| formula | symmetry | theory | result |
|---|---|---|---|
| tetragonal RhMoV$_{2}$ | P4/mmm | MACE-MPA-0 (machine-learned potential) | cell volume (4 atoms) 56.94 Å³ |
| orthorhombic Sc$_{2}$YN$_{3}$ | Immm | PBEsol | cell volume 146.7 Å³; number of formula units Z 2; volume per atom 12.22 Å³ |